| Compound | Space group | System | Method | Result |
|---|---|---|---|---|
| Zr₃RuO | Cmcm, #63 | (021) surface plane, a half-occupied layer of O termination above Zr | DFT-r2SCAN | specific surface energy 2.0 J m⁻² |
| ordered Ba₀.₅Sr₀.₅Co₂O₄ | P-3, #147 | uniaxial strain ∥ [0001]: +3%, transverse dimensions constant | DFT-r2SCAN | net magnetic moment μ 0.0 μB per atom |